DFT results

* Sc3GaS2 (Immm): r2SCAN elastic constant (C11) 161 GPa, elastic constant (C12) 27.9 GPa, elastic constant (C13) 82.5 GPa, elastic constant (C22) 208 GPa, elastic constant (C23) 31.1 GPa, elastic constant (C33) 169 GPa
* MgV6O5F19 (P1): r2SCAN+U+rVV10 elastic constant (C24) -5.6 GPa, elastic constant (C25) 1.2 GPa, elastic constant (C26) -3.3 GPa, elastic constant (C34) 1.6 GPa, elastic constant (C35) 1.2 GPa, elastic constant (C36) -2.2 GPa
* Ba2Zn3In4Al (P-4m2): r2SCAN elastic constant (C11) 78.9 GPa, elastic constant (C13) 35.6 GPa, elastic constant (C33) 76.2 GPa, elastic constant (C44) 22.2 GPa, elastic constant (C66) 28.2 GPa
* MnSe2O5 (C2/c, #15): r2SCAN+U elastic constant (C44) 18.6 GPa, elastic constant (C55) 11.6 GPa, elastic constant (C66) 38.6 GPa, elastic constant (C15) -0.3 GPa, elastic constant (C25) -1.9 GPa, elastic constant (C35) 0.2 GPa
* In2AuPd8 (C2/m, #12): r2SCAN elastic constant (C46) 7.1 GPa
* C8H22Br2Si3 (C2/c, #15): r2SCAN+rVV10 elastic constant (C44) 5.4 GPa, elastic constant (C55) 4.3 GPa, elastic constant (C66) 4.3 GPa, elastic constant (C15) 3.2 GPa, elastic constant (C25) 0.4 GPa, elastic constant (C35) -2.8 GPa
* C10H9NO6Zn (P-1): r2SCAN+rVV10 elastic constant (C45) -2.4 GPa, elastic constant (C46) -3.0 GPa, elastic constant (C56) 6.6 GPa
* Al4Pt2La (Pnma, #62): r2SCAN elastic constant (C44) 54.3 GPa, elastic constant (C55) 47.2 GPa, elastic constant (C66) 49.3 GPa
* AgLaTe2 (P21/c, #14): r2SCAN+rVV10 elastic constant (C11) 52.6 GPa, elastic constant (C12) 33.4 GPa, elastic constant (C13) 37.2 GPa, elastic constant (C22) 90.6 GPa, elastic constant (C23) 38.8 GPa, elastic constant (C33) 83.9 GPa
* RhCo2Se4 (P-1, #2): r2SCAN elastic constant (C45) 0.7 GPa, elastic constant (C46) 6.8 GPa, elastic constant (C56) 0.9 GPa
* SnRhSr (C2/m, #12): r2SCAN elastic constant (C11) 69.0 GPa, elastic constant (C12) 41.6 GPa, elastic constant (C13) 24.8 GPa, elastic constant (C22) 100 GPa, elastic constant (C23) 23.1 GPa, elastic constant (C33) 75.7 GPa
* calcium borohydride borate (Cmc21, #36): r2SCAN elastic constant (C11) 84.3 GPa, elastic constant (C12) 34.0 GPa, elastic constant (C13) 33.5 GPa, elastic constant (C22) 81.9 GPa, elastic constant (C23) 28.3 GPa, elastic constant (C33) 91.8 GPa